Computed values

Er3CoGaS7 in P63 by r2SCAN → net moment without 4f moments 0.00 μB per formula unit
Rb₂Tm₂NpSe₆ in C2/m, #12 by r2SCAN+rVV10 → net moment without 4f moments 0.00 μB per formula unit